Compound & Space group & Case & measured & Functional & Remark & Theoretical energy gap [eV] \\
\hline
Ce6HoO12 & R-3 & - & - & DFT-r2SCAN & 4f levels left out & 0.00 \\
CaTlSbBr2Cl4 & C2 & +1.5% uniaxial strain along [001] & - & DD-r2SCANH & - & 4.71 \\
TlLa11Mo12N36 & C2 & - & - & HSEsol & - & 2.56 \\
C40H28N2NiO6 & P-1 & - & - & DFT-HSE06 & - & 2.11 \\
stannite Cu2ZnSiTe4 & I-42m & - & band gap = 1.47 eV (tetragonal) & DFT (LDA) & doubtful: the gap is so narrow that the bands may be crossed or inverted & 0.12 \\
Pb2Mg2Sn2Te3Se3 & Pc & 2 + 2 superlattice & - & DFT-r2SCAN & - & 0.46 \\
K2CoH5 & P4/mmm & - & - & DFT-HSE06 & - & 3.26 \\
C7H7NO3Te & P-1 & - & - & B3PW91 & - & 2.99 \\
HfTaPt4 & Pmmm & - & - & DFT-HSE06 & - & 0.00 \\
LaAuTeS & Pbcm & - & - & DFT-HSE06 & - & 1.16 \\
Sm2PdGa3 & Cm & - & - & DFT-r2SCAN & 4f levels left out & 0.00 \\
ZrSnS3Se & Cm & - & - & HSE06+D3 & - & 0.91 \\
Na4H4ClF7 & Cm & - & - & DFT-HSE06 & - & 7.39 \\
Sr2GdWO6 & C2/m & - & - & DFT-HSE06 & - & 1.18 \\
WIr4 & I4/m & - & - & vdW-DF-C09 & - & 0.00 \\
SrCa7Mn8O23 & Pm & - & - & DFT-HSE06 & - & 0.00 \\
BiSeI & Pnma & - & optical gap = 1.28 eV (optical absorption) & r2SCAN, corrected for spin-orbit coupling & - & 1.08 \\
kyawthuite (BiSbO4) & C2/c & - & - & AM05 & - & 2.67 \\
BaAg2ZrBr8 & P-1 & - & - & DFT-HSE06 & - & 2.71 \\
Ba2ZnAs2 & Cmc21 & - & - & r2SCAN+rVV10 & - & 0.38 \\
Ti4CO5 & C2/m & (100) slab, 18.3 Å film & - & DFT-HSE06 & - & 0.00 \\
MnPt2AsF3 & Pc & - & - & r2SCAN+rVV10 & - & 0.00 \\
WV4 & I4/m & - & - & DFT-HSE06 & - & 0.00 \\
CoGe2 (cobalt digermanide) & Fm-3m & - & CoGe2 (phase not stated): band gap = 0 eV (metallic, no gap) & PBEsol+DMFT & - & 0.00 \\